First-principles data

Formula; Case; expt.; Method; Remark; Result
Pd3Sn (100) (Pm-3m) contact to LaAsTe (001) (Pnma); -; -; r²SCAN+rVV10 with HSE06 band edges; this method failed a lab check: a barrier's change between two metals on one substrate; electron barrier 0.14 eV
P6322 Ni3N(0001) on Fm-3m Na2Te(111); -; -; r²SCAN+rVV10 with HSE06 band edges; this method failed a lab check: a barrier's change between two metals on one substrate; "electron barrier 0.0536 eV; hole barrier 2.67 eV"
Co2MnSi (110) (Fm-3m) contact to CaZrO3 (001) (Pnma), lattice match 2; -; -; r²SCAN+rVV10 with HSE06 band edges; this method failed a lab check: a barrier's change between two metals on one substrate; "electron barrier 1.80 eV; hole barrier 3.83 eV"
Pt dopant on the interfacial Ti site of the Ti5Si3(10-11)/Si(001) contact; sheet concentration of 1.69×10¹⁴ atoms/cm²; -; r²SCAN; "another sort of site lies lower; a nearly equal site gives another shift; an idealized interface; this method failed its lab check"; "electron barrier 0.40 eV; hole barrier 0.38 eV"
YGe (010) (Cmcm) contact to CaSO4 (100) (Cmcm); -; -; r²SCAN+rVV10 with HSE06 band edges; this method failed a lab check: a barrier's change between two metals on one substrate; "electron barrier 1.94 eV; hole barrier 6.28 eV"
V2AlC on F-terminated diamond (110); -; -; r²SCAN with HSE06 band edges; this method failed its lab check; "electron barrier 1.24 eV; hole barrier 4.06 eV"
Ti6Ge5 (010) (Ibam) contact to SeO2 (100) (P42/mbc); -; -; r²SCAN+rVV10 with HSE06 band edges; this method failed a lab check: a barrier's change between two metals on one substrate; "electron barrier 2.55 eV; hole barrier 2.47 eV"
PrPt2 (110) (Fd-3m) contact to Si (110) (Fd-3m); -; -; r²SCAN+rVV10 with HSE06 band edges; "this method failed a lab check: a barrier's change between two metals on one substrate; 4f levels left out"; "electron barrier 0.538 eV; hole barrier 0.578 eV"
Ni3Se2 (10-11) (R32) contact to AgLaOS (102) (P4/nmm); -; -; r²SCAN+rVV10 with HSE06 band edges; this method failed a lab check: a barrier's change between two metals on one substrate; "electron barrier 1.16 eV; hole barrier 1.24 eV"
Pt2B (0001) (P63/mmc) contact to ZnS (110) (F-43m); -; -; r²SCAN+rVV10 with HSE06 band edges; this method failed a lab check: a barrier's change between two metals on one substrate; "electron barrier 1.58 eV; hole barrier 1.82 eV"
Pd5B2 on ZnO(000-1); -; -; r²SCAN with HSE06 band edges; this method failed its lab check; "electron barrier 0.17 eV; hole barrier 2.33 eV"
amorphous Ho0.7Hf0.3O1.65/4H-SiC; -; -; r²SCAN with hybrid band edges; "a learned potential made the glass; this method failed a lab check: barrier for electrons; 4f levels left out"; electron barrier 0.225 eV
ScIr2 on 6H-SiC (0001); -; -; r²SCAN with HSE06 band edges; this method failed its lab check; "electron barrier 1.18 eV; hole barrier 1.73 eV"
I4/mmm In(101) on Fd-3m Ge(100); -; In on Ge: Schottky barrier for electrons 0.64 eV (300 K, n-type, highest reported value); r²SCAN+rVV10 with HSE06 band edges; this method failed a lab check: a barrier's change between two metals on one substrate; "electron barrier 0.710 eV; hole barrier -0.0386 eV"
HfN (100) (Fm-3m) contact to MoSe2 (0001) (P63/mmc); -; -; r²SCAN+rVV10 with HSE06 band edges; this method failed a lab check: a barrier's change between two metals on one substrate; "electron barrier 0.39 eV; hole barrier 1.01 eV"
MoB2 (01-12) (R-3m) contact to Rb2SnCl6 (111) (Fm-3m); -; -; r²SCAN+rVV10 with HSE06 band edges; this method failed a lab check: a barrier's change between two metals on one substrate; "electron barrier 0.20 eV; hole barrier 3.57 eV"